At the r2SCAN level, tetragonal strontium titanium oxide (I4/mcm) shows a fixed-lattice el-ph contribution to dE_g/dT at 300 K of 0.23 meV/K, an explicit (electron-phonon) part of the zero-point shift of Eg of -370 meV and an explicit electron-phonon contribution to the Eg shift at 300 K (zero-point plus thermal) of -291 meV.
According to PBEsol+DMFT, MoS6SnW (P3m1) has a largest persistent d-electron local moment in the paramagnet of 0.185 Bohr magnetons, a maximum instantaneous local moment of a d shell of 1.831 Bohr magnetons and a mass enhancement m*/m of 1.087.